Simulation summary

1. rhombohedral AcIClF (space group R3m): r2SCAN shifted to the HSE06 gap with spin–orbit coupling index of refraction at 589 nm for light polarized perpendicular to the c-axis 1.94, refractive index n<sub>c</sub> at 589 nm 1.95
2. monoclinic Rb<sub>4</sub>P<sub>2</sub>S<sub>6</sub> (space group P2<sub>1</sub>/c): r2SCAN+rVV10 shifted to the HSE06 gap refractive index at 589 nm in a direction 9° from the a axis 1.96, refractive index approximately perpendicular to (001) at a wavelength of 589 nm 2.01, index of refraction along b at a wavelength of 589 nm 2.03